According to PBEsol, AuPbAs in P3m1, no. 156 has a cell volume V (Z = 1) of 70.78 Å³.